When La<sub>3</sub>Rh<sub>2</sub>CuIn<sub>3</sub> in P31m, trigonal is calculated with N12, the density of states within about 0.4 eV of the Fermi level is 0.692 states/eV per atom. We ran DFT-HSE06 on a tin-on-indium antisite defect (SnIn) in In<sub>2</sub>SnO<sub>5</sub> in Cmcm, orthorhombic and found that its transition level above valence band (+1/0) is 2.89 eV and its transition level below conduction band (+1/0) is 0.03 eV.